DFT results

formula; symmetry; measured; functional; remark; formation energy from the elements [eV per atom]
orthorhombic TiPd2; Immm; -; SCAN+rVV10; doubtful: it includes the strain energy of another functional's geometry; -0.73
CdMnIn4S8; P-4; -; r²SCAN+rVV10; -; -0.80
orthorhombic Bi2Se3; -; Bi2Se3 (R-3m): formation enthalpy -33.9 kcal/mol (298 K, free-energy function of solid estimated, Knudsen effusion); r²SCAN+rVV10; -; -0.43
trigonal NaCeMgCl6; P-31c; -; r²SCAN+U; -; -2.35